Simulation summary

Compound	Symmetry	System	Functional	Result
ScPdCu2Ni2	Imm2	-	PET-OMat-S (machine-learned potential)	G_VRH 64.74 GPa; VRH-averaged elastic modulus E 169.5 GPa; highest phonon frequency at q = 0 for the cell used in the calculation 353.2 1/cm; ΔH_mix relative to ScPdNi4 (F-43m) and ScPdCu4 (F-43m) -13.13 meV atom⁻¹; Poisson's ratio νH in the Hill approximation 0.309; polycrystalline P-wave velocity 5.333 km s⁻¹
ordered Mg0.2Hg0.4Zn0.4Te	C2221	-	PET-OMat-S (machine-learned potential)	G_VRH 16.23 GPa; VRH-averaged elastic modulus E 42.41 GPa; highest phonon frequency at q = 0 for the cell used in the calculation 242.5 1/cm; energy relative to the ordered I-4m2 structure -0.754 meV atom⁻¹; Poisson's ratio νH in the Hill approximation 0.307; polycrystalline P-wave velocity 3.131 km s⁻¹
Ba4CuAuO4Cl2	C2/m	-	HISS	G_VRH 16.40 GPa; VRH-averaged elastic modulus E 44.13 GPa; highest phonon frequency at q = 0 for the cell used in the calculation 634.4 1/cm; ΔH_mix relative to Ba2AuO2Cl (R-3m) and Ba2CuO2Cl (R-3m) 0.834 meV atom⁻¹; Poisson's ratio νH in the Hill approximation 0.346; polycrystalline P-wave velocity 3.670 km s⁻¹
Rb8Na4Bi3As	Imm2	-	MACE-MPA-0 (machine-learned potential)	G_VRH 6.33 GPa; VRH-averaged elastic modulus E 15.67 GPa; highest phonon frequency at q = 0 for the cell used in the calculation 137.8 1/cm; ΔH_mix relative to Rb2NaBi (P63/mmc) and Rb2NaAs (P63/mmc) 7.665 meV atom⁻¹; Poisson's ratio νH in the Hill approximation 0.237; polycrystalline P-wave velocity 2.294 km s⁻¹
IrNi2MgB	P4/mmm	-	PET-OMat-S (machine-learned potential)	G_VRH 85.20 GPa; VRH-averaged elastic modulus E 220.1 GPa; C11 321.2 GPa; C12 87.23 GPa; C13 79.72 GPa; C33 467.8 GPa
Ca2Zn3	P-3m1	-	PET-OMat-S (machine-learned potential)	G_VRH 16.09 GPa; VRH-averaged elastic modulus E 40.28 GPa; C11 66.74 GPa; C12 25.43 GPa; C13 14.33 GPa; C33 28.39 GPa
Lu6Al2CO	P4/mmm	superlattice period 1 + 1	SevenNet-l3i5 (machine-learned potential)	G_VRH 45.29 GPa; VRH-averaged elastic modulus E 117.8 GPa; Poisson's ratio νH in the Hill approximation 0.300; polycrystalline P-wave velocity 4.168 km s⁻¹; transverse sound velocity vt of the polycrystalline aggregate 2.226 km s⁻¹; ΘD (elastic) 270.2 K
InSb3STe3Se2	Cm	-	PET-OMAD-S+D3(BJ) (machine-learned potential)	G_VRH 20.59 GPa; VRH-averaged elastic modulus E 54.04 GPa; highest phonon frequency at q = 0 for the cell used in the calculation 197.2 1/cm; ΔH_mix relative to InSb3STe5 (Cm) and InSb3SSe5 (Cm) -9.704 meV atom⁻¹; Poisson's ratio νH in the Hill approximation 0.312